r²SCAN+rVV10 with HSE06 band edges predicts that a SrAg5(0001) contact on CaF2(111) (remark: this method failed a lab check: a barrier's change between two metals on one substrate) has an electron barrier height of 2.56 eV and a hole barrier height of 6.94 eV.
r²SCAN+U gives CaMnP4O12 in C2/c a mean net atomic charge of Ca from Bader analysis of 1.69 e, a mean net atomic charge of Mn from Bader analysis of 1.64 e, a mean net atomic charge of P from Bader analysis of 3.88 e and a mean net atomic charge of O from Bader analysis of -1.57 e.
r²SCAN+rVV10 predicts that InAlSb2 in Pna21 has a net spin moment of 0.00 μB/atom.
DFT (r2SCAN) predicts that Th2Al in I4/mcm has a net spin moment of 0.00 μB/atom.
DFT (r2SCAN) predicts that AgCu3Al6 in P3m1 has a DOS near EF (about ±0.2 eV) of 0.226 states/eV per atom.
r²SCAN+rVV10 predicts that In(NH3)(NH2)F2 in P21/c has an energy above the hull (EAH) of 0.0 meV per atom, a cohesive energy (E_coh) of 3.68 eV atom⁻¹ and a mass density of 3.52 g/cm³.
DFT (r2SCAN) gives Sc2HfPt3 in Immm a ρλ product along the least favorable axis of 37.9 ×10⁻¹⁶ Ω m².
DFT (r2SCAN) gives ZrCuSiAs in P4/nmm a B0 of 133 GPa.
DFT (r2SCAN) predicts that MoWIr2Co4 in Amm2 (1 + 1 superlattice) has a net spin moment of 0.46 μB/atom.
DFT (r2SCAN) gives SrRh2SnP in P4/nmm a net spin moment of 0.00 μB/atom.
hybrid DFT (HSE06) predicts that Mg2BiN in R-3m has a softest optical mode frequency at q = 0 (negative if unstable) of 44.58 cm⁻¹.
DFT (r2SCAN) gives Sc3As2 in Pnma a TCR at 300 K of 0.37 % per K, a ρ(77 K) of 12 uOhm cm, a 8 nm wire resistivity at 300 K along the best of three axes of 57 uOhm cm, a 300 K current-weighted mean free path of conduction electrons of 4.1 nm, a τ_Drude (300 K) of 17 fs and an electronic thermal conductivity κe at 300 K estimated using the Wiedemann-Franz law of 8.3 W/(m·K).
DFT (r2SCAN) gives LaBiO3 in R-3 a 6p orbital population per Bi atom (occupied states) of 1.4, a band center ε_6p − E_VBM of occupied Bi states of -3.21 eV, a 2p orbital population per O atom (occupied states) of 4.9 and a band center ε_2p − E_VBM of occupied O states of -1.96 eV.
DFT (r2SCAN) gives Mg32Pt16GaSn15 in Fmm2 a net spin moment of 0.00 μB/atom.
DFT (r2SCAN) predicts that CsAl5S8 in C2/m has an average Al-site bond length (first coordination sphere) of 2.416 Å.
DFT (r2SCAN) predicts that BaSiTeO6 in P-31c has a one-dimensional rms displacement of Ba atoms at 298 K of 0.089 Å, a one-dimensional rms displacement of Si atoms at 298 K of 0.068 Å, a one-dimensional rms displacement of Te atoms at 298 K of 0.062 Å and a one-dimensional rms displacement of O atoms at 298 K of 0.082 Å.
DFT (r2SCAN) predicts that Na2HgF6 in Pnnm has an energy above the hull (EAH) of 20 meV per atom, a cohesive energy (E_coh) of 2.79 eV atom⁻¹, a mass density of 4.20 g/cm³ and a ΔEf with SOC of -1.925 eV atom⁻¹.
r²SCAN+U gives Zn3CoFe8O16 in P-4m2 an effective mass of electrons of 2.40 mₑ.
r²SCAN+rVV10 predicts that C7H5ClN2O3 in P21/c has an energy above the hull (EAH) of 408 meV per atom, a cohesive energy (E_coh) of 4.94 eV atom⁻¹ and a mass density of 1.76 g/cm³.
hybrid DFT (HSE06) predicts that interstitial H in Ba2Si3O8 in P21 has a (+/-) transition level above the valence band of 4.29 eV and a (+/-) transition level below the conduction band of 2.00 eV.
rMGGAC gives Cs2LiSb in Cmcm an effective mass of electrons of 0.38 mₑ.
r²SCAN+rVV10 gives amorphous Sb9Te54Se37 (remark: a learned potential made the glass; this method failed its lab check; its conductivities tend to be low) a κ at 300 K in the Allen-Feldman model of 0.144 W/(m·K) and a thermal diffusivity (300 K) of 0.120 mm²/s.
r²SCAN+rVV10 gives P63/mmc GaS(0001) on R-3 In6WO12(0001) a work of separation of 0.381 J/m^2, a shortest distance across the interface of 3.02 Å and an interface dipole (ID) of -0.540 eV.
DFT (r2SCAN) gives Ir2PdAl8 in Immm a density of states at the Fermi level with spin-orbit coupling of 0.24 per eV per atom.